Calculated properties

compound & symmetry & method & result \\
\hline
rhombohedral TlScTe2 & R3m, rhombohedral & r2SCAN+rVV10 & volume of the conventional unit cell (hexagonal axes) 377.8 Å³; number of atoms in the cell 12 \\
Ca2La7Ni3N9 & C2/m & r²SCAN & unit cell volume (Z = 2) 724.5 Å³; volume per atom 17.25 Å³ \\
monoclinic HfMoSn2S8 & C2/m, monoclinic & optB88-vdW & unit-cell volume 558.2 Å³; number of formula units Z 2 \\
trigonal Rb2PdC2 & P-31m, trigonal & r²SCAN & conventional cell volume 398.7 Å³; number of formula units Z 3; volume per atom 26.58 Å³ \\